amorphous Hf75Si13Ge12 oxide; r²SCAN+rVV10 (remark: a learned potential made the glass); 300 K min. thermal conductivity (Cahill-Pohl): 0.91 W/m·K; glass-limit thermal conductivity from Cahill's formula for T ≫ Θ_D: 1.0 W/m·K; v_L: 4.67 km/s; transverse elastic wave velocity: 2.59 km/s
amorphous silicon-selenium (21 at.% Si and 79 at.% Se); r²SCAN+rVV10 (remark: a learned potential made the glass; its conductivities tend to be high); 300 K min. thermal conductivity (Cahill-Pohl): 0.23 W/m·K; glass-limit thermal conductivity from Cahill's formula for T ≫ Θ_D: 0.23 W/m·K; v_L: 2.01 km/s; transverse elastic wave velocity: 1.05 km/s
amorphous Hf62Nb38 oxide; r²SCAN+rVV10 (remark: a learned potential made the glass); 300 K min. thermal conductivity (Cahill-Pohl): 0.89 W/m·K; glass-limit thermal conductivity from Cahill's formula for T ≫ Θ_D: 0.98 W/m·K; v_L: 4.71 km/s; transverse elastic wave velocity: 2.52 km/s
amorphous B78C13H9 at 2.095 g/cm³; r²SCAN+rVV10 (remark: a learned potential made the glass); 300 K min. thermal conductivity (Cahill-Pohl): 1.9 W/m·K; glass-limit thermal conductivity from Cahill's formula for T ≫ Θ_D: 3.6 W/m·K; v_L: 11.6 km/s; transverse elastic wave velocity: 7.21 km/s
amorphous germanium-antimony-tellurium-selenium (17 at.% Ge, 51 at.% Sb, 6 at.% Te and 26 at.% Se); r²SCAN+rVV10 (remark: a learned potential made the glass; its conductivities tend to be high); 300 K min. thermal conductivity (Cahill-Pohl): 0.31 W/m·K; glass-limit thermal conductivity from Cahill's formula for T ≫ Θ_D: 0.32 W/m·K; v_L: 2.62 km/s; transverse elastic wave velocity: 1.45 km/s
a-Hf₁₈.₆Lu₁₄.₅Si₄.₁O₅₄.₇N₈.₂; r²SCAN+rVV10 (remark: a learned potential made the glass); 300 K min. thermal conductivity (Cahill-Pohl): 0.88 W/m·K; glass-limit thermal conductivity from Cahill's formula for T ≫ Θ_D: 0.97 W/m·K; v_L: 4.65 km/s; transverse elastic wave velocity: 2.46 km/s
a-In₁₈.₁Zn₁₅.₁Ga₉.₉O₅₇; r²SCAN+rVV10 (remark: a learned potential made the glass); 300 K min. thermal conductivity (Cahill-Pohl): 0.92 W/m·K; glass-limit thermal conductivity from Cahill's formula for T ≫ Θ_D: 1.0 W/m·K; v_L: 5.00 km/s; transverse elastic wave velocity: 2.49 km/s
amorphous Si58Nb30Zr7Ti5 oxide; r²SCAN+rVV10 (remark: a learned potential made the glass); 300 K min. thermal conductivity (Cahill-Pohl): 0.92 W/m·K; glass-limit thermal conductivity from Cahill's formula for T ≫ Θ_D: 1.0 W/m·K; v_L: 4.97 km/s; transverse elastic wave velocity: 2.91 km/s
amorphous As20In18Se62; r²SCAN+rVV10 (remark: a learned potential made the glass; its conductivities tend to be high); 300 K min. thermal conductivity (Cahill-Pohl): 0.30 W/m·K; glass-limit thermal conductivity from Cahill's formula for T ≫ Θ_D: 0.30 W/m·K; v_L: 2.44 km/s; transverse elastic wave velocity: 1.32 km/s
amorphous germanium-antimony-selenium (28 at.% Ge, 17 at.% Sb and 55 at.% Se); r²SCAN+rVV10 (remark: a learned potential made the glass; its conductivities tend to be high); 300 K min. thermal conductivity (Cahill-Pohl): 0.30 W/m·K; glass-limit thermal conductivity from Cahill's formula for T ≫ Θ_D: 0.31 W/m·K; v_L: 2.48 km/s; transverse elastic wave velocity: 1.35 km/s
a-Hf₂₆.₉Y₅.₅Si₄O₅₀.₉N₁₂.₇; r²SCAN+rVV10 (remark: a learned potential made the glass); 300 K min. thermal conductivity (Cahill-Pohl): 0.92 W/m·K; glass-limit thermal conductivity from Cahill's formula for T ≫ Θ_D: 1.0 W/m·K; v_L: 4.91 km/s; transverse elastic wave velocity: 2.55 km/s
a-SiC₂.₅₇₁ (ρ = 2.176 g/cm³); r²SCAN+rVV10 (remark: a learned potential made the glass); 300 K min. thermal conductivity (Cahill-Pohl): 1.5 W/m·K; glass-limit thermal conductivity from Cahill's formula for T ≫ Θ_D: 2.1 W/m·K; v_L: 9.53 km/s; transverse elastic wave velocity: 5.60 km/s
a-Si₃₅.₇Mg₂.₇O₃₇N₂₄.₇; r²SCAN+rVV10 (remark: a learned potential made the glass); 300 K min. thermal conductivity (Cahill-Pohl): 1.3 W/m·K; glass-limit thermal conductivity from Cahill's formula for T ≫ Θ_D: 1.7 W/m·K; v_L: 7.62 km/s; transverse elastic wave velocity: 4.45 km/s
a-Si₂₈.₂Y₈.₃Al₅O₂₃.₄N₃₅.₂; r²SCAN+rVV10 (remark: a learned potential made the glass); 300 K min. thermal conductivity (Cahill-Pohl): 1.3 W/m·K; glass-limit thermal conductivity from Cahill's formula for T ≫ Θ_D: 1.7 W/m·K; v_L: 7.70 km/s; transverse elastic wave velocity: 4.27 km/s
amorphous In86Zn14 oxide; r²SCAN+rVV10 (remark: a learned potential made the glass); 300 K min. thermal conductivity (Cahill-Pohl): 0.87 W/m·K; glass-limit thermal conductivity from Cahill's formula for T ≫ Θ_D: 0.96 W/m·K; v_L: 4.87 km/s; transverse elastic wave velocity: 2.37 km/s
a-In₂₈.₁Ga₉.₁Sn₂.₄O₆₀.₅; r²SCAN+rVV10 (remark: a learned potential made the glass); 300 K min. thermal conductivity (Cahill-Pohl): 0.91 W/m·K; glass-limit thermal conductivity from Cahill's formula for T ≫ Θ_D: 1.0 W/m·K; v_L: 5.06 km/s; transverse elastic wave velocity: 2.52 km/s